Simulation summary

ScRhCuAu [Pmmm] was studied in r²SCAN, where its ΔE_hull equals 0.0 meV/atom, its E_coh per atom equals 4.84 eV per atom, its D(E_F) equals 0.12 per eV per atom, its bare Sommerfeld coefficient equals 1.16 mJ/(mol K²), its density equals 11.14 g/cm3 and its spin-orbit-corrected formation energy per atom equals -0.661 eV per atom.
La2TiIr3Ge4 [P-4m2] was studied in r²SCAN, where its ΔE_hull equals 74 meV/atom, its E_coh per atom equals 5.78 eV per atom, its D(E_F) equals 0.68 per eV per atom, its bare Sommerfeld coefficient equals 16.0 mJ/(mol K²), its density equals 10.31 g/cm3 and its spin-orbit-corrected formation energy per atom equals -0.830 eV per atom.
NiAl2 [Fm-3m] was studied in PBEsol+DMFT, where its Sommerfeld coefficient γ equals 3.069 mJ/(mol K²).
Ti3RuTe6 [R-3] was studied in r²SCAN, where its ΔE_hull equals 65 meV/atom, its E_coh per atom equals 4.10 eV per atom, its D(E_F) equals 0.37 per eV per atom, its bare Sommerfeld coefficient equals 8.8 mJ/(mol K²), its density equals 6.86 g/cm3 and its spin-orbit-corrected formation energy per atom equals -0.692 eV per atom.
LaMgAu2Al2 [P-3m1] was studied in r²SCAN, where its ΔE_hull equals 31 meV/atom, its E_coh per atom equals 3.98 eV per atom, its D(E_F) equals 0.49 per eV per atom, its bare Sommerfeld coefficient equals 6.96 mJ/(mol K²), its density equals 8.06 g/cm3 and its spin-orbit-corrected formation energy per atom equals -0.735 eV per atom.
NbRu2Zn [Fm-3m] was studied in PBEsol+DMFT, where its Sommerfeld coefficient γ equals 9.116 mJ/(mol K²).
Fe2PtAl3 [P4/mmm] was studied in PBEsol+DMFT, where its Sommerfeld coefficient γ equals 18.492 mJ/(mol K²).
amorphous Fe62B29C9 was studied in r²SCAN (remark: a learned potential made the glass), where its vibrational entropy at 300 K equals 2.53 k_B per atom and its zero-point energy equals 60.8 meV/atom.